Computed values

Task: estimate the r²SCAN+rVV10 result for wurtzite BeSe.
Answer: volume of the unit cell 68.32 Å³, number of formula units Z 2 and volume per atom 17.08 Å³

Task: estimate the optB86b-vdW result for Ge2Sb2TeSe2S2 (P-3m1).
Answer: volume of the unit cell (Z = 1) 224.5 Å³

Q: What does r2SCAN give for MnRuSn4 (I422)?
A: The volume of the unit cell (Z = 2) is 240.1 Å³.

Q: What does r2SCAN give for Y6Co2Sn (Immm)?
A: The volume of the unit cell (36 atoms) is 927.4 Å³.

Task: estimate the rev-vdW-DF2 result for ZnIn2GeO6 (P-3m1).
Answer: volume of the unit cell 127.6 Å³ and number of formula units Z 1

Task: estimate the rev-vdW-DF2 result for W2VSnSe8 (P3m1).
Answer: volume of the unit cell 263.1 Å³ and number of atoms in the cell 12

Task: estimate the r2SCAN result for AgCu2AsSe3S (Cm).
Answer: volume of the unit cell 349.9 Å³ and number of atoms in the cell 16

Task: estimate the r²SCAN+rVV10 result for C24H40N2Si2 (P-1).
Answer: volume of the unit cell (Z = 1) 608.6 Å³

Q: What does PET-OMAD-S (machine-learned potential) give for Ti2Co3NiAl6 (I4mm)?
A: The volume of the unit cell (Z = 2) is 307.2 Å³ and the volume per atom is 12.80 Å³.

Task: estimate the HSE06 result for PbSi4GeC4 (Cm).
Answer: volume of the unit cell (Z = 2) 266.5 Å³ and volume per atom 13.32 Å³

Task: estimate the PBE result for CeMg2Ge2 (P-3m1).
Answer: volume of the unit cell (Z = 1) 119.4 Å³

Task: estimate the AM05 result for Cu2Pt (Cmcm).
Answer: volume of the unit cell 152.2 Å³, number of atoms in the cell 12 and volume per atom 12.68 Å³

Task: estimate the rVV10 result for TiWS2Se2 (P-3m1).
Answer: volume of the unit cell (12 atoms) 246.6 Å³

Task: estimate the PET-OMAD-S (machine-learned potential) result for Ga5P2AsSb2 (Imm2).
Answer: volume of the unit cell 474.8 Å³ and number of formula units Z 2

Q: What does PET-OMat-S (machine-learned potential) give for L12 TiNi3 (Pm-3m)?
A: The volume of the unit cell is 46.66 Å³ and the number of formula units Z is 1.

Q: What does r2SCAN give for CsCuGeF6 (P312)?
A: The volume of the unit cell is 165.8 Å³, the number of atoms in the cell is 9 and the volume per atom is 18.42 Å³.